DFT results

| crystal | space group | functional | remark | result |
|---|---|---|---|---|
| ZrFeNiSi₂ | I4̄m2 | MACE-MPA-0 (machine-learned potential) | - | min. optical phonon freq. at Γ (imag. as negative) 123.2 cm^-1 |
| CaMgAu₆ | Pmm2 | r²SCAN | metallic, and in good metals electrons carry most of the heat | Pugh ratio (K/G) 4.23; vl 3.12 km s⁻¹; shear wave velocity 1.32 km s⁻¹; vm 1.49 km s⁻¹; Debye temperature 168 K; κ_min 0.46 W/m·K |